AuSn3Te2 [I4/mmm]; r²SCAN+rVV10; energy above the convex hull: 77 meV per atom; cohesive energy Ec: 3.36 eV/atom; DOS(EF): 0.35 per eV per atom; Sommerfeld constant without mass enhancement: 5.04 mJ/(mol K²); density: 8.00 g/cm^3; heat of formation with spin-orbit effects included: -0.148 eV/atom
CuMnGeS4 [No. 74]; r²SCAN; energy above the convex hull: 52 meV per atom; cohesive energy Ec: 3.82 eV/atom; DOS(EF): 0.34 per eV per atom; Sommerfeld constant without mass enhancement: 5.53 mJ/(mol K²); density: 4.28 g/cm^3
Hf4Rh7Si6 [No. 229]; r²SCAN; energy above the convex hull: 0.0 meV per atom; cohesive energy Ec: 6.43 eV/atom; DOS(EF): 0.31 per eV per atom; Sommerfeld constant without mass enhancement: 12.4 mJ/(mol K²); density: 10.41 g/cm^3; heat of formation with spin-orbit effects included: -1.047 eV/atom
La2Cu2Si [No. 65]; r²SCAN; energy above the convex hull: 103 meV per atom; cohesive energy Ec: 4.44 eV/atom; DOS(EF): 0.60 per eV per atom; Sommerfeld constant without mass enhancement: 7.05 mJ/(mol K²); density: 6.52 g/cm^3
SrLa2Sn2 [No. 127]; r²SCAN; energy above the convex hull: 64 meV per atom; cohesive energy Ec: 4.05 eV/atom; DOS(EF): 0.44 per eV per atom; Sommerfeld constant without mass enhancement: 5.25 mJ/(mol K²); density: 5.82 g/cm^3; heat of formation with spin-orbit effects included: -0.817 eV/atom
La3Cu4Sn2Ge2 [Immm]; r²SCAN; energy above the convex hull: 0.0 meV per atom; cohesive energy Ec: 4.43 eV/atom; DOS(EF): 0.25 per eV per atom; Sommerfeld constant without mass enhancement: 6.5 mJ/(mol K²); density: 7.51 g/cm^3; heat of formation with spin-orbit effects included: -0.644 eV/atom
MgRhGa [No. 189]; r²SCAN; energy above the convex hull: 78 meV per atom; cohesive energy Ec: 3.86 eV/atom; DOS(EF): 0.35 per eV per atom; Sommerfeld constant without mass enhancement: 2.52 mJ/(mol K²); density: 6.74 g/cm^3
LaAuTeS [No. 166]; r²SCAN+rVV10; energy above the convex hull: 99 meV per atom; cohesive energy Ec: 4.79 eV/atom; DOS(EF): 0.014 per eV per atom; Sommerfeld constant without mass enhancement: 0.12 mJ/(mol K²); density: 7.28 g/cm^3; heat of formation with spin-orbit effects included: -1.378 eV/atom
CaRu6P4 [No. 187]; r²SCAN; energy above the convex hull: 22 meV per atom; cohesive energy Ec: 5.57 eV/atom; DOS(EF): 0.40 per eV per atom; Sommerfeld constant without mass enhancement: 10.2 mJ/(mol K²); density: 8.36 g/cm^3
Ta4Co2N [No. 227]; r²SCAN; energy above the convex hull: 0.0 meV per atom; cohesive energy Ec: 7.18 eV/atom; DOS(EF): 0.49 per eV per atom; Sommerfeld constant without mass enhancement: 8.05 mJ/(mol K²); density: 14.75 g/cm^3; heat of formation with spin-orbit effects included: -0.602 eV/atom
Sc5AsS4 [No. 71]; r²SCAN; energy above the convex hull: 13 meV per atom; cohesive energy Ec: 5.49 eV/atom; DOS(EF): 0.48 per eV per atom; Sommerfeld constant without mass enhancement: 11.3 mJ/(mol K²); density: 3.89 g/cm^3
Rh4PtZn2Ga [No. 123]; r²SCAN; energy above the convex hull: 107 meV per atom; cohesive energy Ec: 4.54 eV/atom; DOS(EF): 0.90 per eV per atom; Sommerfeld constant without mass enhancement: 16.96 mJ/(mol K²); density: 12.17 g/cm^3; heat of formation with spin-orbit effects included: -0.391 eV/atom
Sc8CoAg2 [No. 12]; r²SCAN; energy above the convex hull: 17 meV per atom; cohesive energy Ec: 4.03 eV/atom; DOS(EF): 0.59 per eV per atom; Sommerfeld constant without mass enhancement: 15.4 mJ/(mol K²); density: 4.50 g/cm^3
AgNi6S8 [No. 148]; r²SCAN; energy above the convex hull: 89 meV per atom; cohesive energy Ec: 3.99 eV/atom; DOS(EF): 0.30 per eV per atom; Sommerfeld constant without mass enhancement: 10.5 mJ/(mol K²); density: 4.89 g/cm^3
La2Pd2SiP [P-6m2]; r²SCAN; energy above the convex hull: 35 meV per atom; cohesive energy Ec: 5.23 eV/atom; DOS(EF): 0.38 per eV per atom; Sommerfeld constant without mass enhancement: 5.40 mJ/(mol K²); density: 6.96 g/cm^3
SrPtZn2Ge [No. 44]; r²SCAN; energy above the convex hull: 113 meV per atom; cohesive energy Ec: 3.41 eV/atom; DOS(EF): 0.48 per eV per atom; Sommerfeld constant without mass enhancement: 5.70 mJ/(mol K²); density: 8.18 g/cm^3; heat of formation with spin-orbit effects included: -0.539 eV/atom
LaCu3Al2 [No. 65]; r²SCAN; energy above the convex hull: 0.0 meV per atom; cohesive energy Ec: 4.20 eV/atom; DOS(EF): 0.42 per eV per atom; Sommerfeld constant without mass enhancement: 5.88 mJ/(mol K²); density: 6.30 g/cm^3
NiRu2Pt [No. 51]; r²SCAN; energy above the convex hull: 83 meV per atom; cohesive energy Ec: 5.71 eV/atom; DOS(EF): 0.96 per eV per atom; Sommerfeld constant without mass enhancement: 9.00 mJ/(mol K²); density: 14.21 g/cm^3; heat of formation with spin-orbit effects included: 0.018 eV/atom
Sc2TiAuN [P4/mmm]; r²SCAN; energy above the convex hull: 42 meV per atom; cohesive energy Ec: 5.42 eV/atom; DOS(EF): 0.55 per eV per atom; Sommerfeld constant without mass enhancement: 6.45 mJ/(mol K²); density: 7.34 g/cm^3; heat of formation with spin-orbit effects included: -1.255 eV/atom
V2Pd2Pt [No. 65]; r²SCAN; energy above the convex hull: 90 meV per atom; cohesive energy Ec: 5.01 eV/atom; DOS(EF): 0.80 per eV per atom; Sommerfeld constant without mass enhancement: 9.40 mJ/(mol K²); density: 11.52 g/cm^3; heat of formation with spin-orbit effects included: -0.366 eV/atom
CaLa8Co4 [No. 12]; r²SCAN; energy above the convex hull: 82 meV per atom; cohesive energy Ec: 4.01 eV/atom; DOS(EF): 0.78 per eV per atom; Sommerfeld constant without mass enhancement: 23.8 mJ/(mol K²); density: 5.54 g/cm^3
Ba4PdGa3 [No. 25]; r²SCAN; energy above the convex hull: 37 meV per atom; cohesive energy Ec: 3.08 eV/atom; DOS(EF): 0.96 per eV per atom; Sommerfeld constant without mass enhancement: 18.16 mJ/(mol K²); density: 5.28 g/cm^3
Tl2MnCr2Se6 [No. 12]; r²SCAN; energy above the convex hull: 0.0 meV per atom; cohesive energy Ec: 3.40 eV/atom; DOS(EF): 0.14 per eV per atom; Sommerfeld constant without mass enhancement: 3.5 mJ/(mol K²); density: 6.36 g/cm^3; heat of formation with spin-orbit effects included: -0.692 eV/atom
Ca3Pd7B2 [R-3m]; r²SCAN; energy above the convex hull: 22 meV per atom; cohesive energy Ec: 4.60 eV/atom; DOS(EF): 0.19 per eV per atom; Sommerfeld constant without mass enhancement: 5.4 mJ/(mol K²); density: 7.41 g/cm^3